Calculated properties

Compound & Space group & Theory & Result \\
\hline
AgCrSnSe$_{4}$ & Imma & DFT (r2SCAN) & hole effective mass along the c axis 0.66 mₑ; hole effective mass along the a axis 0.77 mₑ; hole effective mass along b 1.4 mₑ \\
TlPbVO$_{5}$ & C2/c & DFT (r2SCAN) & effective hole mass along a direction tilted 15° from the normal to the a–b plane 1.1 mₑ; hole effective mass at 15° from the a axis 1.9 mₑ; hole effective mass along b 20 mₑ \\